When Tl2Mn3Cl8 (C2/m) is calculated with r2SCAN+U+rVV10, the field gradient Vzz (Tl) is -8.96 ×10²¹ V/m² and the field gradient's asymmetry (Tl) is 0.19. When Mg4AuBi (Pmc21) is calculated with DFT (r2SCAN), the colour CIELAB (L*) is 83, the colour CIELAB (a*) is -1, the colour CIELAB (b*) is -2 and the colour CIELAB (C*) is 3. We ran HSE06+D3 on PbZrS3 (Pnma) and found that its magnetic moment is 0.00 μB/atom. When MgTi4Pt5 (P4/mmm) is calculated with DFT (r2SCAN), the states at the Fermi level per eV per atom of its element (Ti 3d) is 0.81 and the states at the Fermi level per eV per atom of its element (Pt 5d) is 0.19. We ran DFT (r2SCAN) on Ti2Co4GaAl (P4/mmm) and found that its nearest neighbours (Co–Al) is 2.51 Å, its nearest neighbours (Ti–Co) is 2.51 Å and its nearest neighbours (Co–Ga) is 2.52 Å. When Br on Se's site in BaSe3 (P-421m) (site 4e at 0.19 0.69 0.48) is calculated with r2SCAN+rVV10 with HSE06 band edges, the zero phonon line (electron capture at charge +1) is 1.13 eV, the relaxation energy (electron capture at charge +1) is 0.74 eV, the mean phonon energy (electron capture at charge +1) is 15 meV, the lower bound on the Huang Rhys factor (electron capture at charge +1) is 48.0 and the classical barrier to nonradiative capture (electron capture at charge +1) is 0.05 eV. We ran r2SCAN+rVV10 with HSE06 band edges on S_Sn in SnGeS3 (P21/c) (remark: further charges may be stable) and found that its transition level above valence band (+2/+1) is 0.12 eV, its transition level below conduction band (+2/+1) is 2.05 eV, its transition level above valence band (+1/0) is 0.15 eV and its transition level below conduction band (+1/0) is 2.01 eV. When Na4Ga2S5 (P21/c) is calculated with r2SCAN shifted to the HSE06 gap, the refractive index at 589 nm (at 32° from c) is 2.10, the refractive index at 589 nm (along b) is 2.12 and the refractive index at 589 nm (at 33° from a) is 2.17. We ran r2SCAN + SOC on chalcopyrite CdSnP2 (I-42d) (remark: The undoped crystal's own electrons and holes change the coefficient by 10 μV/K or more up to 10¹⁸ per cm³ at 900 K, and the second set's often at heavier doping and lower temperature too. Those values hang on the gap, and on giving electrons and holes the same relaxation time. r2SCAN usually makes a gap too narrow. HSE06 gives these bands a gap of 1.24 eV) and found that its undoped Seebeck coefficient (a, 600 K) is -462 μV/K, its undoped Seebeck coefficient (a, 900 K) is -286 μV/K, its undoped Seebeck coefficient (c, 600 K) is -459 μV/K and its undoped Seebeck coefficient (c, 900 K) is -290 μV/K. We ran hybrid DFT (HSE06) on Fr2PbCl6 (Fm-3m) and found that its computed least direct gap is 2.52 eV, its computed band gap with spin-orbit coupling is 2.52 eV and its computed least direct gap with spin-orbit coupling is 2.52 eV. We ran r2SCAN+rVV10 on Y8Sn3Te4Se (R-3m) and found that its volume is 28.9 Å³/atom. We ran DFT (r2SCAN) on LaRh2GeSb (P4/nmm) and found that its absorption of a small sphere in water (400 to 700 nm) is 19 μm²/μm³ and its absorption of a small sphere in water (700 to 1350 nm) is 7.7 μm²/μm³. We ran r2SCAN+rVV10 on CsTl2ScI6 (R3) and found that its nearest neighbours (Sc–I) is 2.89 Å, its nearest neighbours (Tl–I) is 3.38 Å and its nearest neighbours (Cs–I) is 3.70 Å. We ran DFT (r2SCAN) on MnAu6In (P4/mmm) and found that its magnetic moment is 0.00 μB/atom. We ran DFT (r2SCAN) on the (001) surface of Pr2Tl (Pmmn) (ending in 2 Pr over Pr) and found that its work function is 2.80 eV. When BN(0001) (P63/mmc) contacted by NbO(100) (Pm-3m) is calculated with r2SCAN+rVV10 with HSE06 band edges (remark: this method failed a lab check: a barrier's change between two metals on one substrate), the electron barrier is 2.10 eV and the hole barrier is 3.41 eV.